Simulation summary

3R-MoSe₂ (space group R3m, #160)
functional: PBE+D3(BJ)
unit cell volume (hexagonal axes, Z = 3): 176.7 Å³

CaO₆PbSrTi (space group I4̄, #82)
functional: DFT-PBEsol
unit cell volume (Z = 2): 255.1 Å³

Cd₄MgTe₅ (space group I4̄, #82)
functional: r²SCAN+rVV10
unit cell volume (20 atoms): 686.6 Å³
volume per atom: 34.33 Å³

Be₂Hg₂S₃Te (space group Cm, #8)
functional: DFT (r2SCAN)
unit cell volume: 349.7 Å³
number of formula units Z: 2